DFT results

* palmierite-type Ba3Nb2O8, neutral point defect V_O: DFT (r2SCAN) change of the net moment by a vacancy 0.00 μB
* SmAgTe2 (P21/c, No. 14), neutral point defect V_Te: r2SCAN+rVV10 (remark: 4f moments left out) change of the net moment by a vacancy 0.00 μB
* K4Be3O5 (C2/c), neutral Be vacancy: DFT (r2SCAN) change of the net moment by a vacancy 0.00 μB
* Zr3TaN4 (P4/mmm, No. 123), neutral point defect V_N: DFT (PBEsol) change of the net moment by a vacancy 0.00 μB
* Y3Zr5N8 (R-3m), neutral N vacancy: DFT (r2SCAN) change of the net moment by a vacancy 0.00 μB
* Ba2Cd2As2S (R-3m), neutral S vacancy: r2SCAN+rVV10 change of the net moment by a vacancy 0.85 μB
* RbTaTeO6 (Imma), neutral O vacancy: DFT (r2SCAN) change of the net moment by a vacancy 0.00 μB
* TlY2Pa3O12 (P-3m1, No. 164), neutral point defect V_O: DFT (r2SCAN) change of the net moment by a vacancy 0.00 μB